First-principles data

Within r²SCAN+rVV10, MgSiO<sub>2</sub>(TeO<sub>3</sub>) (Pbcn, No. 60) is found to have a unit cell volume of 821.1 Å³ and a number of atoms in the cell of 64.
the Ca-Sc-Au-Ga compound CaScAu<sub>2</sub>Ga<sub>2</sub> (P-3m1, No. 164) was studied in PET-OMAD-S (machine-learned potential), where its unit cell volume (6 atoms) equals 118.4 Å³.